Simulation summary

| Crystal | Space group | System | Method | Result |
|---|---|---|---|---|
| ErPdAl | Pnma, orthorhombic | - | r2SCAN meta-GGA | Fermi-level density of states 0.40 per eV per atom |
| Ag2Sc2TiS6 | P-31m, trigonal | 300 K | r2SCAN meta-GGA | third-order force as a percentage of the second-order force for classical thermal displacements 20; % of heat-carrying phonon scattering from 4ph processes 23; percentage contribution of tunneling to thermal conductivity 34 |
| wolframite-type indium niobate | - | small hole polaron | r2SCAN meta-GGA | self-trapping energy 0.57 eV; energy level above the valence band maximum 1.67 eV; strain energy of the distorted lattice 1.10 eV; hopping energy barrier E_hop 0.15 eV |
| magnesium phosphide | P-3m1, trigonal | - | r2SCAN with independent particles and G0W0's gap, at 589 nm | Δn at 589 nm (for hν < direct E_g) 0.149; sub-direct-gap refractive index n(589 nm) 3.00 |